First-principles data

Q: What does r2SCAN+rVV10 with HSE06 band edges give for AlAs(110) (F-43m) covered by MgGeP₂(101) (I-42d)?
A: The VBO (MgGeP₂ relative to AlAs) is 0.03 eV and the CBO (MgGeP₂ relative to AlAs) is 0.13 eV.

Q: What does r2SCAN+rVV10 give for a film of CeO₂(110) (Fm-3m) on CuGaSe₂(110) (I-42d)?
A: The work of interfacial separation is 1.33 J m⁻², the minimum atom–atom distance between film and substrate is 1.85 Å and the interface dipole Δ is -1.69 eV.